FeAg8 (I4/mmm) by PET-OMat-S (machine-learned potential) -> elastic constant C44 34.93 GPa, Poisson's ratio (Hill average) 0.385, longitudinal speed of sound in a polycrystal 3.399 km/s, transverse speed of sound in a polycrystal 1.469 km/s, elastic Debye temperature 191.0 K
orthorhombic Hf$_{2}$N (dihafnium nitride) (Pnnm), (100)-oriented surface, Hf termination above N by r2SCAN meta-GGA -> work function 3.78 eV